{"compound": "GdPS", "space_group": "Pnma", "method": "r²SCAN", "hole mass (along b) [m_e]": 1.8, "hole mass (along a) [m_e]": 1.8, "hole mass (along c) [m_e]": 2.4}
{"compound": "orthorhombic Co3Ir", "space_group": "Cmmm, #65", "method": "r2SCAN with spin–orbit coupling", "spin magnetisation [T]": 1.61}
{"compound": "PdGa3", "space_group": "Cmcm", "method": "r²SCAN", "resistivity times mean free path along worst axis [×10⁻¹⁶ Ω m²]": 18.0}
{"compound": "GeNb2O6", "space_group": "C2/c", "method": "HSE06", "electronic permittivity": 5.50, "refractive index": 2.35, "birefringence": 0.231, "reflectance below the gap": 0.162, "electronic polarisability [Å³ per formula unit]": 16.3}
{"compound": "rhombohedral KYTe2", "space_group": "R-3m, #166", "system": "electrons in the conduction band", "method": "r2SCAN with spin–orbit coupling", "highest power factor over relaxation time (300 K) [×10¹⁰ W/(m K² s)]": 14, "highest power factor over relaxation time (600 K) [×10¹⁰ W/(m K² s)]": 37, "highest power factor over relaxation time (900 K) [×10¹⁰ W/(m K² s)]": 64}
{"compound": "monoclinic Cd2UO5", "space_group": "C2/c, #15", "method": "r²SCAN", "mean phonon frequency (Cd) [cm-1]": 119, "mean phonon frequency (U) [cm-1]": 157, "mean phonon frequency (O) [cm-1]": 369}
{"compound": "Cu2CdSiSe4", "space_group": "Pmn21", "system": "Cu on Si's site", "method": "HSE06", "remark": "further charges may be stable", "transition level above valence band (0/-1) [eV]": 0.38, "transition level below conduction band (0/-1) [eV]": 1.19, "transition level above valence band (-1/-2) [eV]": 0.95, "transition level below conduction band (-1/-2) [eV]": 0.62}
{"compound": "tetragonal MnGaAlSe4", "space_group": "I-4, #82", "method": "r2SCAN+rVV10 and HSE06", "static permittivity": 8}